Computed values

Compound & Space group & Theory & Remark & Formation enthalpy [eV per atom] \\
\hline
Lu$_{5}$Sn$_{3}$ & #193 & BEEF-vdW & - & -0.60 \\
B$_{4}$HfNb$_{2}$ & #71 & rMS-RPBEl & doubtful: it includes the strain energy of another functional's geometry & -0.90 \\
Ag2Cu2Al & Imm2 & AM05 & doubtful: it includes the strain energy of another functional's geometry & -0.03 \\
Br$_{8}$MgSn$_{3}$ & #21 & r2SCAN+rVV10 & - & -0.99 \\
Mo$_{2}$O$_{11}$P$_{2}$ & #62 & DFT-r2SCAN & - & -2.19 \\
Cu$_{2}$HfSe$_{2}$Te & #12 & DFT-PBEsol & - & -0.64 \\
NiBi2 & P-3m1 & r2SCAN+rVV10 & - & 0.03 \\
Ni6Rh7 & R-3m & DFT-r2SCAN & - & 0.39 \\
AgCeKTe$_{3}$ & #11 & r2SCAN+rVV10 & - & -1.10 \\
rubidium auride oxide & #62 & DFT-r2SCAN & - & -0.76 \\
In2C3Te3 & P-3m1 & r2SCAN+rVV10 & - & -0.23 \\
GaRh$_{2}$W$_{7}$ & #123 & DFT-r2SCAN & - & -0.06 \\
KV2O4(IO3)3 & Ima2 & optB88-vdW & - & -1.36 \\
Be$_{3}$CaO$_{4}$ & #190 & DFT-r2SCAN & - & -2.96 \\
CuFeCr2O7 & P1 & r2SCAN+U & - & -1.59 \\
Al$_{3}$Lu$_{2}$Re & #194 & DFT-r2SCAN & - & -0.52 \\
CuIr$_{2}$Ni & #119 & DFT-HSE06 & - & 0.14 \\
Hf3Pd3BiSb2 & P-62m & PET-OMat-S (machine-learned potential) & - & -0.44 \\
GaInSe$_{2}$ & #84 & DFT-r2SCAN & - & -0.45 \\
Ir$_{2}$MnSc$_{2}$Sn & #164 & DFT-HSE06 & - & -0.78 \\
Cs3Sb2I9 & P-3m1 & r2SCAN, corrected for spin-orbit coupling & - & -1.02 \\
Fe2WMoS8 & Imm2 & r2SCAN+D3(BJ) & doubtful & -0.66 \\
AlGaInS$_{3}$ & #8 & PET-OMat-S+D3(BJ) (machine-learned potential) & - & -0.72 \\
Na2C6O4Br2·4H2O & P-1 & r2SCAN+rVV10 & - & -0.90 \\